First-principles data

DFT-HSE06 predicts that zinc arsenate (P2₁/c, No. 14) has a calculated band gap of 4.38 eV.
DFT-r2SCAN predicts that Ca₄CuIn₁₂ (Im-3m, No. 229) has a volume of 25.0 Å³/atom.
DFT-r2SCAN gives MnZrS₃ (P2₁/m, No. 11) an electron density of states mass of 1.0 m_e, an effective density of conduction states at 300 K of 2.6e+19 per cm³, a distance to the next conduction band of its spin of 0.27 eV, a hole mass of 2.0 m_e, a hole density of states mass of 1.8 m_e and an effective density of valence states at 300 K of 6.1e+19 per cm³.
MS1 gives Ba₃Y (Cmmm, No. 65) a density of states within about 0.2 eV of the Fermi level of 1.272 states/eV per atom and a mean Fermi velocity of 2.400 10⁵ m/s.